{"compound": "In4AlP4Sb", "space_group": "Cm, #8", "method": "SevenNet-0 (machine-learned potential)", "volume of the unit cell [Å³]": 538.9, "number of formula units Z": 2}
{"compound": "NiRh2Sn", "space_group": "Fm-3m", "method": "rSCAN", "unit-cell volume [Å³]": 233.0, "number of formula units Z": 4}
{"compound": "Hf3SiO8", "space_group": "I-42m", "method": "SevenNet-l3i5+D3(BJ) (machine-learned potential)", "unit cell volume (24 atoms) [Å³]": 252.9}
{"compound": "Mg2VF6", "space_group": "P42/mnm, #136", "method": "r2SCAN+U", "unit cell volume [Å³]": 205.2, "number of formula units Z": 2}
{"compound": "Ba2CaWO6", "space_group": "C2/m", "method": "r2SCAN", "cell volume (20 atoms) [Å³]": 296.7}
{"compound": "Hg8Cd3MnTe12", "space_group": "P1", "method": "r2SCAN+rVV10", "unit cell volume (Z = 1) [Å³]": 824.6, "volume per atom [Å³]": 34.36}
{"compound": "Al2Si2O7", "space_group": "C2/c", "method": "r2SCAN", "volume of the unit cell (44 atoms) [Å³]": 462.9}
{"compound": "HfVTi2S8", "space_group": "P3m1", "method": "r2SCAN+rVV10", "cell volume V [Å³]": 235.7, "number of formula units Z": 1}